Calculated properties

[r2SCAN+rVV10 shifted to the HSE06 gap] Tl2HfI6 (R-3): refractive index at 589 nm (across c) = 2.58, refractive index at 589 nm (along c) = 2.45
[r2SCAN shifted to the HSE06 gap] C3S2SeY6 (C2/m, no. 12): refractive index at 589 nm (along b) = 3.13, refractive index at 589 nm (at 49° from a) = 3.13, refractive index at 589 nm (at 33° from c) = 3.38